Simulation summary

According to r²SCAN+rVV10, NbNCl in P21/m has a unit cell volume of 208.7 Å³, a number of formula units Z of 4 and a volume per atom of 17.39 Å³.

At the DFT (r2SCAN) level, H1 Mn2 P2 Rb1 in #63 shows a unit cell volume of 466.8 Å³ and a number of formula units Z of 4.

According to SevenNet-l3i5 (machine-learned potential), Fe1 Hf1 Mn1 Rh1 in #93 has a unit cell volume of 234.2 Å³ and a number of formula units Z of 4.

At the PET-OMat-S (machine-learned potential) level, PtCu3 in Pmm2 shows a unit cell volume of 51.84 Å³ and a number of atoms in the cell of 4.

According to r²SCAN+rVV10, K4 S10 Sn2 Zr3 in #5 has a unit cell volume (38 atoms) of 967.1 Å³.

According to PET-OMAD-S (machine-learned potential), C5 Ge1 Si4 in #119 has a unit cell volume of 212.8 Å³ and a number of atoms in the cell of 20.

At the DFT (PBE) level, Al5 Cu5 Ni2 Zr1 in #44 shows a unit cell volume (Z = 2) of 356.2 Å³.

According to DFT (r2SCAN), Bi1 Cs1 Pb1 Rh2 in #107 has a unit cell volume of 297.7 Å³, a number of atoms in the cell of 10 and a volume per atom of 29.77 Å³.

According to DFT (r2SCAN), Ag2 Cu1 in #139 has a unit cell volume (Z = 6) of 276.5 Å³.

At the DFT (PBE) level, Ni2 Pd1 Pt1 in #139 shows a unit cell volume of 106.6 Å³ and a number of atoms in the cell of 8.

At the DFT-LDA level, Ge3 Sn1 in #44 shows a unit cell volume of 391.6 Å³ and a number of formula units Z of 4.

At the LAK level, Pd7 W1 in #139 shows a unit cell volume (16 atoms) of 257.2 Å³ and a volume per atom of 16.08 Å³.

According to PET-OMat-S (machine-learned potential), Ga3 Ge2 in #127 has a unit cell volume (10 atoms) of 201.0 Å³.

According to DFT (r2SCAN), Na3Pu2ZrS6 in C2/m has a unit cell volume (Z = 2) of 542.4 Å³.

At the DFT-LDA level, antimony sulfide in #166 shows a unit cell volume (hexagonal axes) of 341.1 Å³ and a number of atoms in the cell of 15.

According to EAM (force field), Ni5Cu6 in C2/m has a unit cell volume of 250.7 Å³ and a number of formula units Z of 2.